First-principles data

DFT-r2SCAN run on Ni₅AlSe₂ (nickel aluminum selenide), Ni_{Al}⁰ defect in a sheet, 32-atom supercell finished: thickness between the outermost atoms = 6.482 Å, average outward breathing displacement of the defect's nearest neighbours = -0.022 Å, maximum atomic displacement in the host lattice = 0.027 Å
r²SCAN+rVV10 run on Co2GaTaS6 (R3m) finished: volume per atom = 16.8 A^3/atom